Computed values

compound, space group, case, method, net magnetic moment [μB/atom], observed
InGa12Al3N16, I-43m, -, r²SCAN, 0.0, -
Sr2Cu3O5, Cmmm, -, r²SCAN, 0.0, -
Rb2PuBr4F2, P-1, -, r2SCAN+U, 0.4, -
Bi2(SO4)3, C2/c, -, r²SCAN, 0.0, -
TaNbCo6, Fm-3m, -, r²SCAN, 0.5, -
B20 MnSi, P213, "+1.5% uniaxial strain along [001], other dimensions held", EV93, 0.5, "unstrained MnSi (B20, P213): saturation moment per atom 0.2 μB (spontaneous moment per Mn; helimagnetic in zero field)"
Ca2MgGaN, P4/mmm, -, r²SCAN, 0.0, -
MoFe2ScN, P4/mmm, lattice parameters set to MoFe2GaN values, LDA, 0.6, -